Computed values

* 15R-carborundum (space group R3m): PW91 cell volume (hexagonal axes) 320.2 Å³, number of formula units Z 15
* BaHfTeSe2 (space group Pnma): r²SCAN+rVV10 cell volume (Z = 4) 591.6 Å³, volume per atom 29.58 Å³
* RaSrSeTe (space group R3m): PET-MAD-S 1.6 (machine-learned potential) cell volume (hexagonal axes, 12 atoms) 463.9 Å³
* YPo (space group P6<sub>3</sub>/mmc): HSE cell volume (Z = 2) 126.2 Å³
* Al<sub>32</sub>Ge<sub>15</sub>CS<sub>16</sub> (space group P-4): r²SCANh cell volume 1364 Å³, number of atoms in the cell 64, volume per atom 21.32 Å³
* SnGe<sub>2</sub>Se<sub>3</sub> (space group P-3m1): GGA-PBEsol cell volume (6 atoms) 138.3 Å³
* GaAl<sub>4</sub>As<sub>5</sub> (space group Imm2): r²SCAN+rVV10 cell volume 453.6 Å³, number of formula units Z 2
* Ta<sub>6</sub>WMo<sub>5</sub> (space group Immm): EAM (force field) cell volume 401.6 Å³, number of atoms in the cell 24
* OsZn<sub>2</sub>H<sub>6</sub> (space group Fm-3m): r²SCAN cell volume 275.4 Å³, number of atoms in the cell 36
* Cu<sub>11</sub>Mn<sub>13</sub>O<sub>32</sub> (space group R3): r²SCAN+U cell volume (hexagonal axes, 168 atoms) 1725 Å³
* ordered AgGe<sub>0.5</sub>Si<sub>0.5</sub>Te<sub>2</sub> (space group Ama2): r²SCAN cell volume 1029 Å³, number of atoms in the cell 32, volume per atom 32.15 Å³
* Ti<sub>4</sub>Ta<sub>3</sub>Os<sub>7</sub> (space group P4/mmm): GGA-PBE cell volume (Z = 1) 215.5 Å³
* Mg<sub>6</sub>AlSn (space group P-6m2): SevenNet-l3i5 (machine-learned potential) cell volume (Z = 1) 175.3 Å³, volume per atom 21.92 Å³
* ordered Ti<sub>2</sub>Sn<sub>0.5</sub>Si<sub>0.5</sub>N (space group P-6m2): r²SCAN cell volume 106.2 Å³, number of atoms in the cell 8, volume per atom 13.28 Å³
* Mg2SSe (space group P3m1): PET-MAD-S 1.6 (machine-learned potential) cell volume 97.97 Å³, number of formula units Z 1
* Mn<sub>5</sub>Pt<sub>2</sub>S<sub>12</sub> (space group I4<sub>1</sub>/amd): r²SCAN cell volume 1461 Å³, number of formula units Z 4, volume per atom 19.23 Å³